First-principles data

Calculations on monoclinic MoHgO4 (space group C2/c, monoclinic) with r²SCAN yield a total spin moment per formula unit of 0.00 μB. Calculations on tetragonal NiTiY (space group P4/nmm, tetragonal) with r²SCAN yield a total spin moment per formula unit of 0.00 μB. Calculations on pyrargyrite Ag3SbS3 with HSE06 yield a total spin moment per formula unit of 0.00 μB. Calculations on ScNb2B6 (space group P6/mmm) with r2SCAN+rVV10 yield a total spin moment per formula unit of 0.00 μB. Calculations on monoclinic Bi2CeCs3Se6 (space group C2/m, monoclinic) with r2SCAN+rVV10 yield a total spin moment per formula unit of 1.00 μB. Calculations on LiIn(TeO3)2 (space group P3) with r²SCAN yield a total spin moment per formula unit of 0.00 μB. Calculations on PuCo2 (space group Fd-3m) with optPBE-vdW yield a total spin moment per formula unit of 0.00 μB. Calculations on trigonal Mn3Ti9CN2 (space group P-3m1, trigonal) with HISS (remark: another spin order may be lower) yield a total spin moment per formula unit of 7.69 μB. With r2SCAN+rVV10, we obtain for cubic PbNiHf (space group F-43m, cubic) a total spin moment per formula unit of 0.00 μB. With r²SCAN, we obtain for θ-Ni2Si (space group P63/mmc, hexagonal) a total spin moment per formula unit of 0.00 μB. Calculations on tetragonal AlIn2Sb3 (space group I-4m2, tetragonal) with r2SCAN+rVV10 yield a total spin moment per formula unit of 0.00 μB. With r²SCAN, we obtain for monoclinic ZnMnCaP2 (space group P21/m, monoclinic) a total spin moment per formula unit of 0.00 μB.